monoclinic AlBi5GeO12 in C2, #5 | DFT-r2SCAN | calculated density 8.66 g/cm³ | formation energy with respect to competing phases 55 meV atom⁻¹ | E_coh per atom 4.34 eV per atom
tetragonal CdBeSi2P4 in I-4, #82 | DFT-r2SCAN | B0 90 GPa
huangite CaAl6S4O28H12 | r2SCAN+rVV10 | electron band mass 0.52 m0
trigonal LaBaIO6 in P312, #149 | DFT-r2SCAN | formation energy relative to the convex hull 93 meV atom⁻¹ | E_coh per atom 4.69 eV per atom | calculated density 5.16 g/cm³ | SOC-corrected formation energy -1.981 eV per atom
tetragonal CuIrCa2C in P4/mmm, #123 | DFT-PBEsol | V/N 19 Å³ per atom
trigonal tellurium disulfide in P-3m1, #164 | r2SCAN+rVV10 | electric field gradient (EFG) Vzz at tellurium nuclei 1.66 ×10²¹ V/m² | ηQ(Te) 0.00 | electric field gradient (EFG) Vzz at sulfur nuclei -0.23 ×10²¹ V/m² | ηQ(S) 0.00 | magnitude of CQ(S) 0.379 MHz | highest S NQR frequency 0.190 MHz
ZnTe in F-43m, +2.25% shear strain between [110] and [001] | DFT-HSE06 | calculated lowest direct band-gap energy E_dir 2.155 eV; vs experiment: unstrained ZnTe (cubic, F-43m): band gap = 2.26 eV (300 K)
orthorhombic Zn4InMg3Ca2 in C222, #21 | DFT-r2SCAN (remark: doubtful) | E_mix (ref. CaMg2Zn2 and CaIn2Zn2, both I4/mmm) -17.31 meV atom⁻¹
monoclinic IrS2H in P21/m, #11 | r2SCAN+rVV10 | DOS effective mass m*_DOS (holes) 3.6 m0 | effective density of states for holes at T = 300 K 1.7e+20 cm^-3 | splitting of the top two valence bands 0.35 eV
tetragonal VZnAgO4 in I-4, #82 | DFT-PBEsol | V/N 15 Å³ per atom
orthorhombic Zn6Cu5Ni in Immm, #71 | DFT-r2SCAN | Re(ε) at 633 nm -14 | imaginary part of the dielectric function at 633 nm 7.1
orthorhombic HgLaCsTe3 in Cmcm, #63 | r2SCAN+rVV10 | n(Cs 5p) per atom summed over filled states 6.0 | occupied Cs 5p band center relative to the valence band maximum -8.31 eV | n(La 5d) per atom summed over filled states 1.9 | n(La 4f) per atom summed over filled states 0.2 | occupied La 4f band center relative to the valence band maximum -0.84 eV | n(Hg 5d) per atom summed over filled states 9.9
tetragonal Bi4Y5Se in I4/m, #87 | r2SCAN+rVV10 | Re(ε) at 633 nm 11 | imaginary part of the dielectric function at 633 nm 11
hexagonal ordered Hf2CSi0.5Ge0.5(11-20) slab in P-6m2, #187, film thickness 6.5 Å | DFT-HSE06 (remark: doubtful: it includes the strain energy of another functional's geometry) | surface energy σ 2.3 J/m2
cubic Zn4B6O12Te in I-43m, #217 | DFT-r2SCAN | formation energy relative to the convex hull 1 meV atom⁻¹ | E_coh per atom 5.65 eV per atom | calculated density 4.61 g/cm³ | SOC-corrected formation energy -2.197 eV per atom
triclinic Zr9YO20 in P1, #1 | DFT-HSE06 | calculated band gap 2.2 eV